First-principles data

Task: estimate the r²SCAN result for Sr3Tm2Si5 (space group P21/m).
Answer: atomic volume 25.0 Å³ per atom

Task: estimate the r²SCAN result for MgPd2As (space group Cmcm).
Answer: atomic volume 16.4 Å³ per atom

Q: What does r2SCAN+rVV10 give for CaAg4Br8 (space group R-3m)?
A: The atomic volume is 27.8 Å³ per atom.

Q: What does r²SCAN give for RaPt2S4 (space group P21/m)?
A: The atomic volume is 23.3 Å³ per atom.